Computed values

At the r²SCAN+rVV10 level, P42/mnm TaO2(100) on P63/m Sr3GaN3(0001) shows a minimum interfacial distance of 1.81 Å and a dipole-induced potential shift at the interface of 2.20 eV. At the r²SCAN+rVV10 level, ScPt₃ (110) on top of AlP (110) shows a minimum interfacial distance of 2.24 Å and a dipole-induced potential shift at the interface of 0.09 eV. At the r²SCAN+rVV10 level, TaS₂ (0001) on top of MgTe₂O₅ (110) shows a minimum interfacial distance of 2.97 Å and a dipole-induced potential shift at the interface of -0.0792 eV. According to r²SCAN+rVV10, P-3m1 Pr2O3(01-11) on Cmc21 Si2N2O(100) has a minimum interfacial distance of 1.60 Å. At the r²SCAN+rVV10 level, HfRu (110) on top of YScO₃ (100) shows a minimum interfacial distance of 2.07 Å and a dipole-induced potential shift at the interface of 1.59 eV. According to r²SCAN+rVV10, Ag (100) on top of Te₂SO₇ (010) has a minimum interfacial distance of 2.52 Å and a dipole-induced potential shift at the interface of -0.37 eV. At the r²SCAN+rVV10 level, Fm-3m Al(100) on Pm-3m CsPbCl3(100) shows a minimum interfacial distance of 2.55 Å and a dipole-induced potential shift at the interface of 0.165 eV. According to r²SCAN+rVV10, LaRu₂ (111) on top of BaPdS₂ (110) has a minimum interfacial distance of 2.28 Å and a dipole-induced potential shift at the interface of -1.18 eV. According to r²SCAN+rVV10, Fm-3m Pt(100) on Pa-3 FeS2(100) has a minimum interfacial distance of 2.22 Å and a dipole-induced potential shift at the interface of 1.02 eV. At the r²SCAN+rVV10 level, MnPd (001) on top of tetragonal YSi₂ (001) shows a minimum interfacial distance of 2.48 Å. At the r²SCAN+rVV10 level, Fd-3m YIr2(110) on Pnma GeS(001) shows a minimum interfacial distance of 2.27 Å and a dipole-induced potential shift at the interface of 0.190 eV. At the r²SCAN+rVV10 level, Pm-3m TbHg(100) on Fm-3m MgO(100) shows a minimum interfacial distance of 2.43 Å and a dipole-induced potential shift at the interface of 2.04 eV. At the r²SCAN+rVV10 level, trigonal SiO₂ (101̄1) on top of CsCuO (100), fit 2 shows a minimum interfacial distance of 1.59 Å. At the r²SCAN+rVV10 level, P63/mmc Ti3AlC2(0001) on F-43m LiAlSi(110) shows a minimum interfacial distance of 2.57 Å and a dipole-induced potential shift at the interface of 1.11 eV. According to r²SCAN+rVV10, LaSb₅O₁₂ (101̄4) on top of KI (110) has a minimum interfacial distance of 2.02 Å. According to r²SCAN+rVV10, P-62m Pd2Si(10-10) on P2/c GdTaO4(11-1) has a minimum interfacial distance of 1.71 Å and a dipole-induced potential shift at the interface of 0.74 eV.